DFT results

SrCaAgBi (F-43m) / HSE06 hybrid DFT / theoretical least direct gap 0.17 eV / theoretical band gap with spin-orbit coupling 0.00 eV
Ba$_3$Sr$_2$Sc$_4$NbO$_{13}$ (P4/mmm) / r2SCAN meta-GGA / volume 14.6 Å³ per atom
ZnSe, nitrogen substitutional on selenium next to a nitrogen substitutional on selenium / HSE06 hybrid DFT / binding energy (positive if they attract) (Fermi level at the valence band's top) 3.50 eV / binding energy (positive if they attract) (Fermi level at mid-gap) -0.57 eV / binding energy (positive if they attract) (Fermi level at the conduction band's bottom) -0.57 eV / binding energy (positive if they attract) (between neutral defects) 0.19 eV
Na$_3$NdAc$_2$Te$_6$ (C2/m) / r2SCAN+rVV10 shifted to the HSE06 gap (remark: 4f levels left out) / theoretical onset above band gap 0.69 eV / onset of direct absorption at 10 per μm 2.85 eV / direct absorption at 589 nm 0.00 per μm / efficiency of an ideal solar cell 0.5 μm thick by direct absorption 7.6 %
orthorhombic perovskite BiInO$_3$ (Pna2$_1$), tin substitutional on bismuth, in the growth regime where the defect forms most readily / r2SCAN with HSE06 band edges / formation energy with Fermi level at valence band top (charge +1) -0.69 eV / formation energy with Fermi level at valence band top (charge 0) 1.90 eV / formation energy with Fermi level at valence band top (charge -1) 4.06 eV
ErCoC$_2$ (Amm2), (100)-oriented surface, terminated by half a layer of Er over CoC$_2$ / r2SCAN meta-GGA / work function 2.25 eV
BaCe(PO$_4$)$_2$ (C2) / HSE06 hybrid DFT / theoretical least direct gap 3.06 eV / theoretical band gap with spin-orbit coupling 2.90 eV / theoretical least direct gap with spin-orbit coupling 2.94 eV
ordered Mg$_4$AuCu$_2$Al$_{0.5}$Ga$_{0.5}$ (P2/m) / SOGGA (remark: doubtful: it includes the strain energy of another functional's geometry) / energy of formation -0.17 eV per atom
Cr$_2$FeRhN (Pmm2) / r2SCAN meta-GGA / volume 11.8 Å³ per atom
Gd$_5$As$_2$O$_{10}$I (C2/m) / r2SCAN meta-GGA / vibrational free energy (50 K) 53 meV/atom / vibrational free energy (100 K) 51 meV/atom / vibrational free energy (200 K) 37 meV/atom / vibrational free energy (298 K) 16 meV/atom / vibrational free energy (600 K) -90 meV/atom / vibrational free energy (1000 K) -286 meV/atom
PdCu$_{15}$ (P$\bar{6}$m2) / r2SCAN meta-GGA / volume 11.7 Å³ per atom
CdHgS2 (P-4m2), at 2 GPa / optB88-vdW (remark: without LO-TO splitting) / top optical phonon 288 cm⁻¹